Simulation summary

tetragonal CuLa3N3 (P4/mmm) by r2SCAN → shear elastic modulus 63.3 GPa, Young's modulus 162 GPa, Poisson ratio (ν) 0.28, ρ 6.99 g/cm³, K 121 GPa, universal anisotropy index (5G_V/GR + KV/KR − 6) 0.33
SrCaGa (P4/nmm) by r2SCAN+D3(BJ) → DOS near EF (about ±0.2 eV) 0.998 states/eV per atom
orthorhombic Ca2Ga3LaPdPt2 (Amm2) by HSE06 → enthalpy of formation -0.93 eV/atom
monoclinic Br5Ca4Ge (C2/m) by r2SCAN+rVV10 → magnetic moment per atom 0.02 μ_B/atom
tetragonal H4PtRb2 (P4_2/mnm), negative charge carriers (e⁻) by r2SCAN + SOC → maximum PF/τ at 300 K 16 ×10¹⁰ W/(m K² s), maximum PF/τ at 600 K 32 ×10¹⁰ W/(m K² s), maximum PF/τ at 900 K 42 ×10¹⁰ W/(m K² s)
Y2Zn5Ge (Cmcm) by r2SCAN → volume-specific absorption cross-section σ_abs/V of a small sphere in H₂O (400–700 nm) 14 μm²/μm³, volume-specific absorption cross-section σ_abs/V of a small sphere in H₂O (700–1350 nm) 5.1 μm²/μm³
monoclinic Y4Zn (C2/m) by r2SCAN → avg. Bader vol. (Y) 27.6 Å³, avg. Bader vol. (Zn) 33.9 Å³
hexagonal GeHoLi (P-62m) by r2SCAN → main component Vzz of the EFG tensor at Li 0.05 ×10²¹ V/m², Li-site field-gradient asymmetry parameter 0.18, magnitude of the Li quadrupole coupling constant 0.046 MHz, highest-frequency Li NQR line 0.023 MHz
amorphous Ag12Te88 by r2SCAN+rVV10 (remark: a learned potential made the glass) → mass density 6.244 g/cm³, Young's modulus 24.188 GPa, average number of nearest neighbors per atom 2.993, average bond length 2.873 angstrom, energy of formation 0.093 eV/atom
In(001) (I4/mmm)/Ti8C5(01-15) (R-3m), coincidence cell 2 by r2SCAN+rVV10 → W_sep 2.60 J m⁻², minimum interfacial distance 2.35 angstrom, contact potential 0.285 eV
monoclinic O6SnSr2Ti (C2/m) by r2SCAN → strongest infrared line wavenumber 261 1/cm, integrated IR intensity (strongest peak) 2180 km/mol, total IR intensity 12321 km/mol, largest ωLO among the polar modes 762 1/cm
triclinic C13H19NO3 (P-1) by r2SCAN+rVV10 shifted to the HSE06 gap → static refractive index n(0) 1.74, optical dielectric constant 3.02, n(589 nm) 1.78, zero-frequency electronic birefringence Δn(0) 0.313, refractive-index anisotropy at 589 nm 0.369, Abbe number (νd) 22
P-4m2 Si3Ge(210) [diamond structure (310)] on P42/mnm TiO2(100) by r2SCAN+rVV10 with HSE06 band edges → VBO (film relative to the substrate) 2.70 eV, CBO (film relative to the substrate) 0.150 eV
Cu2Al2Se3S (C2), N on Se's site, site 4c at 0.25 0.73 0.75 by r2SCAN with HSE06 band edges (remark: further charges may be stable) → E(0/-) - E_VBM 0.50 eV, E_CBM - E(0/-) 1.96 eV
tetragonal As5GaIn4 (I-4), keeping the In4GaP5 lattice by PET-OMat-S (machine-learned potential) → bulk modulus K 86 GPa
orthorhombic AlCa2Si3 (Imm2) by r2SCAN → average Bader charge of Ca 1.35 e, average Bader charge of Al 1.17 e, average Bader charge of Si -1.29 e
cubic tungsten dinitride (Fd-3m) by r2SCAN + SOC (remark: The undoped crystal's own electrons and holes change the coefficient by 10 μV/K or more up to 10¹⁸ per cm³ at 900 K, and the second set's often at heavier doping and lower temperature too. Those values hang on the gap, and on giving electrons and holes the same relaxation time. r2SCAN usually makes a gap too narrow. HSE06 gives these bands a gap of 1.36 eV) → σ/τ (undoped, 600 K) 0.0022 ×10¹⁸ per Ω m s, σ/τ (undoped, 900 K) 0.067 ×10¹⁸ per Ω m s
trigonal Hg3S7SeZn5 (P3m1) by LDA → hole effective mass (harmonic mean over directions) 0.236 m0
orthorhombic Al10Fe2Sc (Cmcm) by r2SCAN → D(EF) 0.30 per eV per atom
Sr2Cu3O4Br2 (I4/mmm) by r2SCAN → electron effective mass for density of states calculations 1.8 m0, effective density of states in the conduction band at 300 K 6.1e+19 cm^-3, energy of the next same-spin conduction band above the lowest conduction band 0.81 eV, absolute energy difference between the majority- and minority-spin conduction band edges 0.03 eV, effective mass (holes) 1.4 m0, hole density-of-states effective mass 2.0 m0
monoclinic BeCd2HgMg2Te6 (Pm) by SCAN → calculated Eg (direct) 1.364 eV
orthorhombic Mo3O10Sr4 (Immm) by r2SCAN+U → D(EF) 0.12 per eV per atom
tetragonal CuLa2P3Rh4 (P-4m2) by r2SCAN → bulk modulus K 162 GPa
MoSSe/PtTeS heterobilayer by r2SCAN+rVV10 with HSE06 band edges (remark: this method failed a lab check: barrier for holes) → VBO (bottom layer relative to the top layer) -0.739 eV